CdMoTeO6 (space group P-42_1m), point defect F_{O}, at (0.18, 0.68, 0.43), Wyckoff 4e, for the growth condition that minimizes the defect's E_f by r²SCAN+rVV10 with HSE06 band edges (remark: further charges may be stable) => formation energy (charge +1, Fermi level at VBM) -2.07 eV, formation energy (charge 0, Fermi level at VBM) 0.89 eV
Al2CS (space group I-42d), point defect Va_{Al}, in the growth limit that most favours this defect by r²SCAN with HSE06 band edges (remark: further charges may be stable) => formation energy (charge -3, Fermi level at VBM) 12.17 eV
CaGeO3 (space group P-1), Cl on O's site, site 2i at 0.09 0.1 0.1, in the growth that favours it most by r²SCAN with HSE06 band edges => formation energy (charge +1, Fermi level at VBM) -1.34 eV, formation energy (charge 0, Fermi level at VBM) 2.68 eV, formation energy (charge -1, Fermi level at VBM) 5.82 eV
Sr2O(CN2) (space group R-3m), point defect Mn_{Sr}, in the growth limit that most favours this defect by r²SCAN with HSE06 band edges => formation energy (charge -1, Fermi level at VBM) 5.51 eV, formation energy (charge -2, Fermi level at VBM) 10.14 eV, formation energy (charge -3, Fermi level at VBM) 14.92 eV